Simulation summary

Within r2SCAN, Sr4GeBi in C2/c is found to have a spontaneous magnetization of 0.015 T and a Fermi-level spin polarization of -64 %.

Ba2MnScO6 in Fm-3m was studied in r2SCAN+U, where its spontaneous magnetization equals 0.36 T and its Fermi-level spin polarization equals -100 %.

Within r2SCAN, Fe3Ni4Ga in I4/mmm is found to have a spontaneous magnetization of 1.43 T and a Fermi-level spin polarization of -40 %.

Within r2SCAN+U, CaFeV(P2O7)2 in P1 is found to have a spontaneous magnetization of 0.13 T.

Within r2SCAN, Y3AuC in Pnma is found to have a spontaneous magnetization of 0.094 T and a Fermi-level spin polarization of 28 %.

Within r2SCAN+rVV10, YPuI6 in C2 is found to have a spontaneous magnetization of 0.17 T.

Tl2TcBrCl6 in P1 was studied in r2SCAN+rVV10, where its spontaneous magnetization equals 0.077 T.

Within r2SCAN, Ru2WGa in Fm-3m is found to have a spontaneous magnetization of 0.13 T and a Fermi-level spin polarization of 75 %.

YCo9Si2 in I41/amd was studied in r2SCAN, where its spontaneous magnetization equals 1.02 T and its Fermi-level spin polarization equals -38 %.

Bi4MnFe3O12 in P1 was studied in r2SCAN+U, where its spontaneous magnetization equals 0.046 T.

Fe15GaGe4 in P4/mmm was studied in r2SCAN, where its spontaneous magnetization equals 1.82 T and its Fermi-level spin polarization equals 18 %.

Within r2SCAN, Ni4Pt3Zn in Pmma is found to have a spontaneous magnetization of 0.41 T and a Fermi-level spin polarization of -47 %.

K4Cu3O6 in C2/m was studied in r2SCAN, where its spontaneous magnetization equals 0.054 T and its Fermi-level spin polarization equals 100 %.

Within r2SCAN+rVV10, Y2Bi in I4/mmm is found to have a spontaneous magnetization of 0.16 T and a Fermi-level spin polarization of -7 %.

Within r2SCAN, Ce2PaNp3P6 in C2/m is found to have a spontaneous magnetization of 0.001 T and a Fermi-level spin polarization of -2 %.

Within r2SCAN, Mn2Fe3Ga3 in Pmmm is found to have a spontaneous magnetization of 1.52 T and a Fermi-level spin polarization of -21 %.